crystal	symmetry	functional	cell volume V (Z = 1) [Å³]	volume per atom [Å³]
ReRu2B5	P-6m2	r2SCAN	73.92	9.240